DFT results

| Formula | Symmetry | Theory | Result |
|---|---|---|---|
| Ir₃Fe | Cmcm | PET-OMat-S (machine-learned potential) | volume of the conventional unit cell 222.0 Å³; number of atoms in the cell 16 |
| Ca2BeN2 | Ibam | HSEsol | volume of the conventional unit cell 238.0 Å³; number of atoms in the cell 20 |
| In₂Ga₄PSbAs₄ | Pm | DFT-LDA | volume of the conventional unit cell (Z = 1) 293.2 Å³; volume per atom 24.43 Å³ |
| InS | I4/mmm | r²SCAN | volume of the conventional unit cell 178.6 Å³; number of formula units Z 4 |